Simulation summary

We ran DFT (r2SCAN) on In2Pd4Ca3 (space group C2/m, no. 12) and found that its avg. Bader vol. (Ca) is 14.8 Å^3, its avg. Bader vol. (Pd) is 27.1 Å^3 and its avg. Bader vol. (In) is 25.5 Å^3.

We ran r²SCANh on Sn2CaLi4Ge2Te7 (space group C2/m, no. 12) and found that its volume is 28.0 Å³ per atom.

When Li2Si (space group R-3m, no. 166) is calculated with r²SCAN+SOC (remark: The undoped crystal's own electrons and holes change the coefficient by 10 μV/K or more up to 10²¹ per cm³ at 300 K, up to 10²¹ at 600 K and up to 10²¹ at 900 K, and the second set's often at heavier doping and lower temperature too. Those values, of which some even have their sign reversed, hang on the overlap, and on giving electrons and holes the same relaxation time. r2SCAN can close a real gap. HSE06 gives these bands no gap), the relaxation-time-normalized electrical conductivity of the undoped crystal at room temperature is 350 ×10¹⁸ per Ω m s, the relaxation-time-normalized electrical conductivity of the undoped crystal at 600 K is 350 ×10¹⁸ per Ω m s and the relaxation-time-normalized electrical conductivity of the undoped crystal at 900 K is 350 ×10¹⁸ per Ω m s.

When Zn3Rh4La2 (space group Cmce, no. 64) is calculated with DFT (r2SCAN), the avg. Bader charge (La) is 1.41 e, the avg. Bader charge (Rh) is -0.81 e and the avg. Bader charge (Zn) is 0.14 e.

We ran r²SCAN+rVV10 on Bi8Pd3Ca4 (space group P-4m2, no. 115) and found that its n(Pd 4d) per atom summed over filled states is 9.4, its mean energy of the filled palladium 4d states measured from the Fermi level is -3.18 eV, its n(Bi 6s) per atom summed over filled states is 1.9, its mean energy of the filled bismuth 6s states measured from the Fermi level is -10.90 eV, its n(Bi 6p) per atom summed over filled states is 3.6 and its mean energy of the filled bismuth 6p states measured from the Fermi level is -2.48 eV.

When In11Sr3 (space group Immm, no. 71) is calculated with DFT (r2SCAN), the bulk modulus K is 40 GPa.

When TiWS2Se2 (space group P-6m2, no. 187) ((0001) plane strained biaxially by -1.2%) is calculated with GFN1-xTB (tight binding) (remark: doubtful: it relaxed to a cell whose proportions differ from the given one's by over 8%), the volume is 17.3 Å³ per atom.

We ran DFT (r2SCAN) on neptunium-237 Mössbauer spectra of Np3As4 (space group I-43d, no. 220) and found that its Np IS vs. NpAl2 is 11 mm/s.

We ran DFT (r2SCAN) on In2BaP2 (space group R-3m, no. 166) (remark: without LO-TO splitting) and found that its ω_max(Γ) is 268 cm-1.

We ran DFT (PBEsol) on MgHg6Se5Te2 (space group R3m) (-2.4% biaxial strain in the (0001) plane, other dimensions held) and found that its energy difference ΔE with respect to the unstrained lattice is 12.45 meV/atom and its average in-plane stress (tensile positive) is -2.898 GPa.

When iridium-193 Mössbauer spectra of ZnCu4Ir (space group Cmmm, no. 65) is calculated with DFT (r2SCAN), the Ir Mössbauer shift δ (w.r.t. Ir metal) is -0.68 mm/s.

When Ba4Bi2O (space group I4mm) is calculated with r²SCAN+SOC (remark: The undoped crystal's own electrons and holes change the coefficient by 10 μV/K or more up to 10¹⁸ per cm³ at 600 K and up to 10¹⁹ at 900 K, and the second set's often at heavier doping and lower temperature too. Those values hang on the gap, and on giving electrons and holes the same relaxation time. r2SCAN usually makes a gap too narrow. HSE06 gives these bands a gap of 0.49 eV), the Seebeck coefficient along a at zero doping and T = 300 K is 100 μV/K, the Seebeck coefficient along a at zero doping and T = 600 K is 69 μV/K, the Seebeck coefficient along a at zero doping and T = 900 K is 49 μV/K, the intrinsic Seebeck coefficient along the c axis at room temperature is -330 μV/K, the intrinsic Seebeck coefficient along the c axis at 600 K is -284 μV/K and the intrinsic Seebeck coefficient along the c axis at 900 K is -248 μV/K.

We ran r²SCAN+rVV10 on C28H40O2 (space group P-1, no. 2) and found that its stiffness matrix element C45 is 1.8 GPa, its stiffness matrix element C46 is -1.6 GPa and its stiffness matrix element C56 is -1.5 GPa.

We ran vdW-DF2 on the (110) surface of rutile VO2 (space group P42/mnm) (9.6 Å film) and found that its magnetic moment is 0.33 μB per atom.

We ran r²SCAN+rVV10 on Rb2Sc2Sb2S (space group I4/mmm) and found that its Sc–S nearest-neighbor distance is 2.46 Å, its Sc–Sb nearest-neighbor distance is 3.11 Å and its Rb–S nearest-neighbor distance is 3.31 Å.

We ran PET-OMAD-S (machine-learned potential) on PtCuMoW (space group Pmmm, no. 47) and found that its minimum optical phonon frequency ω_min at the Γ point (imaginary modes negative) is 101.8 cm-1.